Calculations on Al (100)/monoclinic ZrO₂ (111) with r2SCAN+rVV10 yield a shortest nearest-neighbour distance across the interface of 1.81 Å and an interface dipole (ID) of 0.989 eV.
With r2SCAN, we obtain for monoclinic Ca₈AuGa₂ [C2/m] a spectral position of the reflectivity minimum of 570 nm and a reflectance R(λ_dip) of 53 %.
Calculations on orthorhombic TiRuO₄ [Cmmm] with r2SCAN yield an average Bader volume of Ti of 7.0 Å^3, an average Bader volume of Ru of 10.5 Å^3 and an average Bader volume of O of 11.4 Å^3.
With HSE06, we obtain for hexagonal CsGdO₂ [P6₃/mmc] a formation enthalpy of -2.61 eV per atom.